{"compound": "BaRhIn₃(110) surface", "space_group": "Cmmm, orthorhombic", "system": "terminated by half a plane of In over In and Ba", "method": "r²SCAN", "WF [eV]": 3.76}
{"compound": "LaAuBi₂(001) surface", "space_group": "P4/nmm, tetragonal", "system": "terminated by 2 Bi over La", "method": "r2SCAN+rVV10", "WF [eV]": 4.95}
{"compound": "Y₄PtGa₃(101) surface", "space_group": "Imm2, orthorhombic", "system": "terminated by Ga over Y and Pt", "method": "r²SCAN", "WF [eV]": 4.12}
{"compound": "Cu8O7", "space_group": "Cm", "system": "(100) surface, ending in O over O and Cu", "method": "r²SCAN", "WF [eV]": 5.38}